- As4S4 [C2/c]: r2SCAN+rVV10 distance to the next valence band 0.10 eV
- CsKSeS [P3m1, #156]: r2SCAN+rVV10 distance to the next valence band 0.00 eV